Ni3Si [Pm-3m], +2% uniaxial strain along [110]; DFT-LDA; min. optical phonon freq. at Γ (imag. as negative) 199.5 cm-1
Na2TaBiO6 [R3], at 2 GPa; DFT (PBEsol); min. optical phonon freq. at Γ (imag. as negative) 42.79 cm-1; average high-frequency dielectric constant 5.805; direction-averaged n(0) 2.409; n_e − n_o 0.040
TiNi3In2 [P4/mmm]; DFT (PBEsol); min. optical phonon freq. at Γ (imag. as negative) 89.27 cm-1; phonon-limited basal-plane resistivity at 300 K 18.07 μΩ-cm; ρ_ph(300 K) along c 56.38 μΩ-cm; electron-phonon coupling constant λ 0.305; electronic mean free path ℓ at 300 K 8.214 nm
strontium nickel phosphide (Sr2NiP) [Amm2]; SevenNet-0 (machine-learned potential); min. optical phonon freq. at Γ (imag. as negative) 78.00 cm-1
Cl6 Mg1 Rb1 Sb1 [P312], at the lattice parameters of RbMgSbBr6; DFT (PBEsol); min. optical phonon freq. at Γ (imag. as negative) 21.17 cm-1; average high-frequency dielectric constant 2.773; direction-averaged n(0) 1.665; n_e − n_o -0.185
MoRh5 intermetallic [P-62m]; DFT (PBEsol); min. optical phonon freq. at Γ (imag. as negative) 156.6 cm-1; phonon-limited basal-plane resistivity at 300 K 19.10 μΩ-cm; ρ_ph(300 K) along c 11.46 μΩ-cm; electron-phonon coupling constant λ 0.363; electronic mean free path ℓ at 300 K 5.644 nm
BaCu2Ni [R3m]; HSE06 hybrid DFT; min. optical phonon freq. at Γ (imag. as negative) 42.48 cm-1
Si [Ia-3], +1.5% biaxial strain in the (110) plane, other dimensions held; SCC-DFTB (tight binding); min. optical phonon freq. at Γ (imag. as negative) 173.3 cm-1